formula	space group	method	remark	result
trigonal Hg4SSe3	P3m1, trigonal	PBEsol	doubtful: two programs disagree under PBEsol	volume of the unit cell 223.7 Å³; number of formula units Z 1
beta-NaFeO2-type magnesium silicon nitride	-	SevenNet-0 (machine-learned potential)	-	volume of the unit cell 173.6 Å³; number of atoms in the cell 16
Al2SeS	P-6m2	PBE+D3(BJ)	-	volume of the unit cell (8 atoms) 183.1 Å³; volume per atom 22.88 Å³
rhombohedral BaAs2B2O7	R32, rhombohedral	MACE-MPA-0+D3(BJ) (machine-learned potential)	-	volume of the unit cell (hexagonal axes, Z = 3) 471.5 Å³; volume per atom 13.10 Å³